Simulation summary

| crystal | space group | case | theory | result |
|---|---|---|---|---|
| C20H14N2S6 | P21/c | - | HSE06+D3(BJ) | lowest optical phonon at the zone centre (negative if imaginary) 28.66 cm⁻¹ |
| Ru$_{4}$Cu$_{3}$NiP$_{4}$ | P-43m, no. 215 | - | SevenNet-0 (machine-learned potential) | lowest optical phonon at the zone centre (negative if imaginary) 62.00 cm⁻¹ |
| MgHfPtZn | F-43m | +1.5% biaxial strain in the (001) plane | HSE12s | lowest optical phonon at the zone centre (negative if imaginary) 88.15 cm⁻¹ |
| Ni$_{7}$Zn | Fm-3m, no. 225 | - | hybrid DFT (HSE06) | lowest optical phonon at the zone centre (negative if imaginary) 125.8 cm⁻¹ |
| InBiO$_{4}$ | C2/c, no. 15 | - | PET-OMat-S (machine-learned potential) | lowest optical phonon at the zone centre (negative if imaginary) 83.73 cm⁻¹ |
| SnZrSi$_{2}$O$_{7}$ | C2, no. 5 | on the lattice of SnZrGe2O7 | DFT (r2SCAN) | lowest optical phonon at the zone centre (negative if imaginary) -42.62 cm⁻¹ |
| CdO2Sr | Pnma | cell parameters taken from SrZnO2 | DFT (r2SCAN) | lowest optical phonon at the zone centre (negative if imaginary) 66.18 cm⁻¹; mean electronic relative permittivity 4.444; long-wavelength refractive index (mean over directions) 2.108 |
| ordered AlAs$_{0.8}$Sb$_{0.2}$ | R3m, no. 160 | - | DFT-PBEsol | lowest optical phonon at the zone centre (negative if imaginary) 42.60 cm⁻¹ |
| CdSn$_{3}$S$_{4}$ | P4/mmm, no. 123 | on the lattice of CdSn3Se4 | DFT (r2SCAN) | lowest optical phonon at the zone centre (negative if imaginary) -154.2 cm⁻¹ |
| NaAlGeO$_{4}$ | I-4, no. 82 | on the lattice of NaGaGeO4 | DFT (r2SCAN) | lowest optical phonon at the zone centre (negative if imaginary) 118.9 cm⁻¹; mean electronic relative permittivity 2.486; long-wavelength refractive index (mean over directions) 1.577; birefringence (extraordinary less ordinary index) 0.009 |
| Pd$_{2}$Pt$_{2}$Ni$_{7}$ | C2/m, no. 12 | - | PET-OMat-S (machine-learned potential) | lowest optical phonon at the zone centre (negative if imaginary) 70.30 cm⁻¹ |
| K2H2Te | C2/c | - | MACE-MPA-0 (machine-learned potential) | lowest optical phonon at the zone centre (negative if imaginary) -211.5 cm⁻¹ |
| Y$_{6}$BiO$_{12}$ | R-3, no. 148 | -1.5% biaxial strain in the (11-20) plane | DFT (r2SCAN) | lowest optical phonon at the zone centre (negative if imaginary) 123.7 cm⁻¹ |
| ordered AlP$_{0.5}$Sb$_{0.5}$ | Pmc2$_{1}$, no. 26 | +2.4% uniaxial strain along [001] | r²SCAN+D3(BJ)-ATM | lowest optical phonon at the zone centre (negative if imaginary) 59.41 cm⁻¹ |
| YGa | Cmcm | - | DFT-PBEsol | lowest optical phonon at the zone centre (negative if imaginary) 97.61 cm⁻¹ |
| TaAl2 | Cmmm | - | PET-OMat-S (machine-learned potential) | lowest optical phonon at the zone centre (negative if imaginary) 123.9 cm⁻¹ |
| Mg$_{3}$NiAu$_{2}$ | P4/mmm, no. 123 | - | PET-OMat-S (machine-learned potential) | lowest optical phonon at the zone centre (negative if imaginary) 56.29 cm⁻¹ |
| cubic antiperovskite Mn$_{3}$InN | - | - | PET-OMat-S (machine-learned potential) | lowest optical phonon at the zone centre (negative if imaginary) 160.8 cm⁻¹ |
| PtAg$_{3}$ | Pm-3m, no. 221 | +2% uniaxial strain along [001], other dimensions held | DFT-PBEsol | lowest optical phonon at the zone centre (negative if imaginary) 110.5 cm⁻¹ |
| MnGa2Se4 | I-4 | -3.6% biaxial strain in the (001) plane | hybrid DFT (HSE06) | lowest optical phonon at the zone centre (negative if imaginary) 72.96 cm⁻¹ |
| ordered SrS$_{0.75}$Se$_{0.25}$ | Pm-3m, no. 221 | - | DFT (r2SCAN) | lowest optical phonon at the zone centre (negative if imaginary) 78.33 cm⁻¹; mean lattice thermal conductivity at 300 K 9.225 W/(m K); mean lattice thermal conductivity at 300 K with a single isotope of each element 9.341 W/(m K) |
| Hg$_{4}$ZnSe$_{2}$Te$_{3}$ | R3m, no. 160 | - | Stillinger-Weber (force field) | lowest optical phonon at the zone centre (negative if imaginary) 23.91 cm⁻¹ |
| LiYSn$_{2}$ | I4/mmm, no. 139 | - | PET-OMat-S (machine-learned potential) | lowest optical phonon at the zone centre (negative if imaginary) 83.29 cm⁻¹ |
| ordered Cd$_{0.4}$Hg$_{0.6}$S | R3m, no. 160 | - | DFT (r2SCAN) | lowest optical phonon at the zone centre (negative if imaginary) 18.81 cm⁻¹ |